Computed values

monoclinic TiO2 [#5]
functional: r2SCAN
cell volume: 870.0 Å³
number of formula units Z: 20

fluorite-type AuGa2
functional: r²SCAN+D3(BJ)
cell volume: 223.1 Å³
number of atoms in the cell: 12

tetragonal Rb2MoF4Br2 [#139]
functional: LDA
cell volume: 369.8 Å³
number of formula units Z: 2

trigonal Bi5Br9F6 [#157]
functional: PBE
cell volume (20 atoms): 580.6 Å³

monoclinic GdC2 [#12]
functional: PBEsol
cell volume (Z = 4): 158.3 Å³

FePt [R-3m]
functional: r2SCAN
cell volume (hexagonal axes, Z = 3): 83.95 Å³
volume per atom: 13.99 Å³

CuAu-ordered AlGaAs2 [#115]
functional: SCAN
cell volume: 91.34 Å³
number of formula units Z: 1
volume per atom: 22.83 Å³

HgPdV2S4 [C2/m]
functional: r2SCAN
cell volume (16 atoms): 299.5 Å³
volume per atom: 18.72 Å³